glassy Si0.3333O0.6667, As incorporated on the Si site (As_Si), site average by HSE (remark: this method missed its lab check; a learned potential made the glass; HSE06 spreads holes too much in silica) -> vertical level position in the gap measured from E_V, charge change +1 to 0 6.53 eV, E_C − E_t, vertical transition +1 → 0 0.97 eV, vertical level position in the gap measured from E_V, charge change 0 to +1 1.14 eV, E_C − E_t, vertical transition 0 → +1 6.35 eV, vertical level position in the gap measured from E_V, charge change 0 to -1 5.93 eV, E_C − E_t, vertical transition 0 → -1 1.56 eV
glassy Al0.2857Mg0.1429O0.5714, Sb incorporated on the Al site (Sb_Al), site average by HSE (remark: this method missed its lab check; a learned potential made the glass) -> vertical level position in the gap measured from E_V, charge change 0 to +1 0.26 eV, E_C − E_t, vertical transition 0 → +1 4.92 eV, vertical level position in the gap measured from E_V, charge change -1 to 0 2.85 eV, E_C − E_t, vertical transition -1 → 0 2.32 eV
glassy Ga0.4O0.6, N interstitial (N_i), site average by HSE (remark: this method missed its lab check; a learned potential made the glass; often inside a band) -> vertical level position in the gap measured from E_V, charge change +1 to 0 4.00 eV, E_C − E_t, vertical transition +1 → 0 -0.26 eV, vertical level position in the gap measured from E_V, charge change 0 to -1 4.71 eV, E_C − E_t, vertical transition 0 → -1 -0.95 eV, vertical level position in the gap measured from E_V, charge change -2 to -3 4.27 eV, E_C − E_t, vertical transition -2 → -3 -0.52 eV
glassy Hf0.1667Si0.1667O0.6667, Re incorporated on the Hf site (Re_Hf), site average by HSE (remark: this method missed its lab check; a learned potential made the glass) -> vertical level position in the gap measured from E_V, charge change -1 to 0 2.37 eV, E_C − E_t, vertical transition -1 → 0 3.57 eV
glassy Al0.25Hf0.125O0.625, Ca interstitial (Ca_i), site average by HSE (remark: this method missed its lab check; a learned potential made the glass; only 1 of 6 sites gave a value) -> vertical level position in the gap measured from E_V, charge change +1 to +2 3.10 eV, E_C − E_t, vertical transition +1 → +2 2.88 eV
amorphous TiO2, Hf on Ti's site, mean over sites by HSE (remark: this method missed its lab check; a learned potential made the glass) -> vertical level position in the gap measured from E_V, charge change +1 to 0 2.31 eV, E_C − E_t, vertical transition +1 → 0 1.93 eV
glassy Ta0.2857O0.7143, Br incorporated on the O site (Br_O), site average by HSE (remark: this method missed its lab check; a learned potential made the glass; only 1 of 6 sites gave a value) -> vertical level position in the gap measured from E_V, charge change 0 to -1 4.89 eV, E_C − E_t, vertical transition 0 → -1 0.16 eV
glassy Al0.25Si0.125O0.625, P incorporated on the Si site (P_Si), site average by HSE (remark: this method missed its lab check; a learned potential made the glass; HSE06 spreads holes too much in silica; often inside a band) -> vertical level position in the gap measured from E_V, charge change 0 to -1 5.89 eV, E_C − E_t, vertical transition 0 → -1 -0.15 eV
amorphous Si2N2O, interstitial O, mean over sites by HSE (remark: this method missed its lab check in oxides; a learned potential made the glass; only 1 of 6 sites gave a value) -> vertical level position in the gap measured from E_V, charge change 0 to +1 -0.22 eV, E_C − E_t, vertical transition 0 → +1 5.36 eV, vertical level position in the gap measured from E_V, charge change -1 to 0 0.46 eV, E_C − E_t, vertical transition -1 → 0 4.32 eV
glassy Al0.4O0.6, Hf incorporated on the Al site (Hf_Al), site average by HSE (remark: this method missed its lab check; a learned potential made the glass) -> vertical level position in the gap measured from E_V, charge change 0 to +1 3.31 eV, E_C − E_t, vertical transition 0 → +1 2.15 eV, vertical level position in the gap measured from E_V, charge change -1 to 0 2.97 eV, E_C − E_t, vertical transition -1 → 0 2.49 eV
amorphous LaAlO3, interstitial Ti, mean over sites by HSE (remark: this method missed its lab check; a learned potential made the glass) -> vertical level position in the gap measured from E_V, charge change +4 to +3 4.27 eV, E_C − E_t, vertical transition +4 → +3 1.00 eV, vertical level position in the gap measured from E_V, charge change +3 to +4 1.15 eV, E_C − E_t, vertical transition +3 → +4 4.12 eV, vertical level position in the gap measured from E_V, charge change +2 to +3 2.13 eV, E_C − E_t, vertical transition +2 → +3 3.14 eV
amorphous Sc2O3, Ga on Sc's site, mean over sites by HSE (remark: this method missed its lab check; a learned potential made the glass; only 3 of 6 sites gave a value) -> vertical level position in the gap measured from E_V, charge change -1 to -2 5.53 eV, E_C − E_t, vertical transition -1 → -2 -0.03 eV
glassy Hf0.3333O0.6667, Yb incorporated on the Hf site (Yb_Hf), site average by HSE (remark: this method missed its lab check; a learned potential made the glass; often inside a band) -> vertical level position in the gap measured from E_V, charge change -1 to -2 5.84 eV, E_C − E_t, vertical transition -1 → -2 -0.22 eV
glassy Y0.4O0.6, N interstitial (N_i), site average by HSE (remark: this method missed its lab check; a learned potential made the glass) -> vertical level position in the gap measured from E_V, charge change -3 to -2 1.36 eV, E_C − E_t, vertical transition -3 → -2 3.79 eV
amorphous GeO2, Ir on Ge's site, mean over sites by HSE (remark: this method missed its lab check; a learned potential made the glass) -> vertical level position in the gap measured from E_V, charge change -1 to 0 2.42 eV, E_C − E_t, vertical transition -1 → 0 2.81 eV, vertical level position in the gap measured from E_V, charge change -2 to -1 3.09 eV, E_C − E_t, vertical transition -2 → -1 2.14 eV
glassy Zr0.1667Si0.1667O0.6667, Hf incorporated on the Zr site (Hf_Zr), site average by HSE (remark: this method missed its lab check; a learned potential made the glass; only 1 of 6 sites gave a value) -> vertical level position in the gap measured from E_V, charge change 0 to +1 -0.40 eV, E_C − E_t, vertical transition 0 → +1 5.89 eV
glassy Si–N (42.9 at.% Si and 57.1 at.% N), Mg incorporated on the Si site (Mg_Si), site average by HSE (remark: this method missed its lab check in oxides; a learned potential made the glass; only 1 of 6 sites gave a value) -> vertical level position in the gap measured from E_V, charge change -2 to -1 0.48 eV, E_C − E_t, vertical transition -2 → -1 4.00 eV
amorphous ZrO2, interstitial Mg, mean over sites by HSE (remark: this method missed its lab check; a learned potential made the glass; only 1 of 6 sites gave a value) -> vertical level position in the gap measured from E_V, charge change +1 to +2 2.84 eV, E_C − E_t, vertical transition +1 → +2 2.14 eV, vertical level position in the gap measured from E_V, charge change 0 to +1 3.68 eV, E_C − E_t, vertical transition 0 → +1 1.30 eV
amorphous Hf2Si2O5N2, interstitial Cu, mean over sites by HSE (remark: this method missed its lab check in oxides; a learned potential made the glass) -> vertical level position in the gap measured from E_V, charge change +2 to +1 2.28 eV, E_C − E_t, vertical transition +2 → +1 2.11 eV, vertical level position in the gap measured from E_V, charge change 0 to +1 1.75 eV, E_C − E_t, vertical transition 0 → +1 2.59 eV, vertical level position in the gap measured from E_V, charge change 0 to -1 4.13 eV, E_C − E_t, vertical transition 0 → -1 0.21 eV